First-principles data

- CuFeAlO4 (P21, monoclinic), T/K = 600: r²SCAN+U phonon frequency below which 50% of the heat is carried for a grain size of 100 nm 77 cm⁻¹, phonon frequency below which 90% of the heat is carried for a grain size of 100 nm 188 cm⁻¹